First-principles data

Within PET-OMAD-S (machine-learned potential), Ca2Pd2Cd intermetallic (#71) (remark: without LO-TO splitting) is found to have a top zone-centre optical mode of 207 cm⁻¹.